DFT results

Within r2SCAN, Y7Mg (Fm-3m) is found to have an energy above the ground-state hull of 102 meV per atom, a cohesive energy E_c of 3.74 eV/atom, a DOS(E_F) of 1.40 per eV per atom, a γ_band of 26.40 mJ/(mol K²) and a density of 4.19 g/cm^3.